| Compound | Space group | Case | Method | Remark | ΔE<sub>sub</sub> [eV] |
|---|---|---|---|---|---|
| Rb<sub>2</sub>MgMnF<sub>6</sub> | No. 225 | Ca on the Mg site, substitution level 1/4 | DFT-r2SCAN | doubtful | -0.63 |
| AlB2-type molybdenum diboride | - | Li on the Mo site, substitution level 1/18 | rMS-RPBEl | doubtful: it includes the strain energy of another functional's geometry | -1.07 |
| Sc<sub>4</sub>Hf<sub>3</sub>TaN<sub>8</sub> | No. 166 | S on the N site (next to 3 Hf and 3 Sc), substitution level 1/16 | DFT-r2SCAN | doubtful | 2.80 |
| ordered PbS<sub>0.75</sub>Se<sub>0.25</sub> | No. 65 | Sn on the Pb site (next to 5 S and 1 Se), substitution level 1/16 | SG4 | doubtful: it includes the strain energy of another functional's geometry | 0.18 |
| MgRu<sub>6</sub>As<sub>4</sub> | No. 187 | Pt on the Ru site (4-fold site), substitution level 1/18 | DFT-r2SCAN | - | -0.44 |
| Pt<sub>4</sub>CuSe<sub>8</sub> | No. 166 | P on the Se site (3-fold site), substitution level 1/16 | r2SCAN+SOC | doubtful: it includes the strain energy of another functional's geometry | 0.63 |
| Fe2Si | P-3m1 | Pt substituting for Si, 1 in 12 | DFT-PBEsol | - | 2.17 |
| M-type LuTaO4 | C2/c | Y substituting for Lu, 1 in 4 | DFT-HSE06 | - | -0.27 |
| PbSn<sub>3</sub>Te<sub>4</sub> | No. 65 | Cl on the Te site (next to 2 Pb and 4 Sn), substitution level 1/16 | rev-vdW-DF2 | - | -0.51 |
| Cr3Si-type Mo<sub>3</sub>Pt | - | Ni on the Mo site, substitution level 1/24 | DFT-PBEsol | - | 0.38 |
| ordered Hf<sub>0.5</sub>Zr<sub>0.5</sub>AsS | No. 5 | Ge on the As site, substitution level 1/10 | DFT-r2SCAN | - | 1.12 |
| cesium hydrosulfide (CsHS) | No. 87 | Bi on the S site, substitution level 1/8 | DFT-HSE06 | doubtful: it includes the strain energy of another functional's geometry | 3.23 |
| Mg3Cu8In | P3m1 | Ca substituting for Mg (next to 12 Cu, 1 In and 3 Mg), 1 in 9 | DFT-r2SCAN | - | 0.11 |
| AgCuPS<sub>4</sub> | No. 82 | Ge on the P site, substitution level 1/5 | DFT-r2SCAN | - | 0.69 |
| MgCr<sub>2</sub>Te<sub>4</sub> | No. 141 | Co on the Cr site, substitution level 1/8 | PET-OMat-S (machine-learned potential) | - | 0.66 |
| La2PoH4 | R-3m | Bi substituting for Po, 1 in 4 | DFT-r2SCAN | - | 1.81 |